First-principles data

Calculations on RbPtPaSe3 (Cmcm) with r²SCAN+rVV10 yield an electric field gradient (EFG) V_zz at rubidium nuclei of 2.00 ×10²¹ V/m², an asymmetry parameter of the electric field gradient at Rb of 0.90, a magnitude of the Rb quadrupole coupling constant of 6.44 MHz and a highest-frequency Rb NQR line of 3.63 MHz.